Computed values

BaCu₂AlS₄ (I4̄2m, #121) by vdW-DF2 → conventional cell volume (16 atoms) 368.1 Å³